Computed values

Formula	Symmetry	Case	Functional	Sommerfeld coefficient [mJ/(mol K²)]
Mg2Ti3GaO8	R-3m	in the unit cell of Mg2Al3GaO8	PBEsol+DMFT	26.24